Computed values

CoFeRe₂B₂ [Pmc2₁, #26], treated as non-magnetic by r2SCAN -> incompressibility 377 GPa
Pb₂SnLa [P4/mmm, #123] by WC -> incompressibility 57 GPa
GeSiC2 [R3m], -3.6% biaxial strain in the (11-20) plane by PBEsol -> incompressibility 233 GPa
ReP [P2₁3, #198] by PBE -> incompressibility 195 GPa
SrAs [P-62m] by PBEsol -> incompressibility 44 GPa
NaCl-type LiBr, P = 15 GPa by PBE -> incompressibility 82 GPa [expt.: LiBr (NaCl structure, Fm-3m) at ambient pressure: bulk modulus = 23.8 GPa (298 K, adiabatic)]
AlB2-type TiB2 [P6/mmm] by PBEsol -> incompressibility 265 GPa [expt.: bulk modulus = 246 GPa (ceramic, average over several tests, plate impact tests)]
Au₃LiO₂ [R-3m, #166] by PBEsol -> incompressibility 94 GPa